MoLaF6 in C2/m, #12 by HSE => max abs(m) in Mo atomic spheres 1.71 μ_B
Cu5Si in R32, #155, in the Cu5Ge lattice by GGA-PBEsol => lowest ω_opt(Γ) (< 0 if imaginary) 97.52 1/cm
Ag2ZnSnS4 in I-42m, neutral Ag vacancy, Ag-rich by r²SCAN => E_f (unrelaxed) 1.07 eV
Sr2Pt4Al3Sn in P-4m2 by r²SCAN => ωp 4.73 eV, RMS Fermi velocity 6.26 ×10⁵ m/s, ρλ 14.6 ×10⁻¹⁶ Ω m², min. plasma freq. 3.09 eV, maximum plasma frequency 5.36 eV, ρ × λ (best axis) 11.4 ×10⁻¹⁶ Ω m²
SnMnSr2O6 in I4/m, #87, in the Sr2TiSnO6 lattice by HSE => lowest ω_opt(Γ) (< 0 if imaginary) -30.71 1/cm
LaAl3O6 in C2/c, Sb on Al's site by the study of a defect in HSE06 (with r2SCAN's lattice and size correction) => HSE06 donor charge transition level below the conduction band minimum 3.71 eV, distance of the deepest charge transition level from the closer band edge, calculated with HSE06 2.00 eV
Fr4HgP2 in R-3m by r2SCAN+rVV10 => shortest Hg–P bond length 2.39 Å, shortest Fr–P bond length 3.53 Å
SnIrSr in C2/m, #12 by r²SCAN => Fermi-level density of states 0.36 per eV per atom
CoSiF6 in R-3 by r2SCAN+U and HSE06 => frequency ω of the strongest infrared-active mode 701 1/cm, intensity of the strongest infrared line 1369 km/mol, total intensity of the IR-active modes 2886 km/mol, highest polar longitudinal optical phonon frequency 852 1/cm
Sc3Mg3Na3TeSe8 in Cm, #8, gap: G0W0 by the Bethe-Salpeter equation (on r2SCAN's bands) => BSE-calculated electron–hole binding energy of the lowest-lying spin-singlet exciton 0.364 eV, total oscillator strength density of the lowest-lying bright exciton 1.94 per nm³, f_osc (first bright exciton, optimal polarization) 2.9 per nm³, singlet–triplet energy gap ΔEST 24.6 meV
GaAu6Ba in R-3m, #166 by r²SCAN => imaginary dielectric function ε2 (interband only) at 3 eV 9.0, imaginary dielectric function ε2 (interband only) at 5 eV 4.7
CdCN2 in R-3m, #166 by r²SCAN => κL along a at 300 K (BTE, r2SCAN) 5.53 W/(m·K), BTE-calculated b-direction phonon thermal conductivity κph at 300 K in r2SCAN 5.53 W/(m·K), c-axis lattice thermal conductivity at 300 K from the Boltzmann transport equation with r2SCAN 9.19 W/(m·K), phonon mean-free-path at a normalised accumulated thermal conductivity of 0.5 at 300 K (Peierls–Boltzmann equation, r²SCAN) 31.1 nm, average LTC at 300 K excluding isotope scattering, from r2SCAN Boltzmann transport calculations 6.81 W/(m·K), relative weight of four-phonon processes in the scattering of heat-conducting phonons at 300 K (r2SCAN Boltzmann transport) 23.0 %
MgBiAtO6 in P312, #149 by HSE => computed band gap Eg 1.15 eV
Au4Cu2O3 in Pm, #6 by r²SCAN => mass density 13.25 g/cm^3, energy above the convex hull of competing phases 88 meV/atom, cohesive energy (E_coh) 3.63 eV atom⁻¹, DOS at EF 0.20 per eV per atom
Al3CoY2 in R-3m, #166 by r²SCAN => EFG tensor eigenvalue Vzz for Y 3.99 ×10²¹ V/m², η of the EFG at Y 0.06, EFG tensor eigenvalue Vzz for Co 3.41 ×10²¹ V/m², η of the EFG at Co 0.47, Co quadrupolar coupling constant CQ (absolute value) 34.6 MHz, highest nuclear quadrupole resonance frequency of cobalt 7.25 MHz
SnAlAg2Se4 in I-4, #82 by r2SCAN+rVV10 => mean atomic volume 26.9 Å3/atom